Computed values

Compound  Space group  Method  Remark  Result
Pb3O(OH)2I2  C2/m  r2SCAN shifted to the HSE06 gap with spin–orbit coupling  -  direct absorption edge (α = 1 μm⁻¹) 3.12 eV; computed absorption onset relative to the band gap 0.22 eV; direct absorption edge (α = 10 μm⁻¹) 3.36 eV; direct optical absorption coefficient α at λ = 589 nm 0.00 per μm; ideal solar conversion efficiency of a 0.5 micron thick PV cell without phonon-assisted absorption 3.0 %
BiPdDy  F-43m  HSE06  4f levels left out  computed Eg 0.24 eV
In5IBr4  C2/m  r2SCAN+rVV10  -  ⟨V_Bader⟩(In) 28.9 Å³; ⟨V_Bader⟩(I) 47.2 Å³; ⟨V_Bader⟩(Br) 35.7 Å³
Sm3NaSiS7  P63  r2SCAN  -  average net Bader charge per Na atom 0.82 e; average net Bader charge per Sm atom 1.98 e; average net Bader charge per Si atom 2.71 e; average net Bader charge per S atom -1.35 e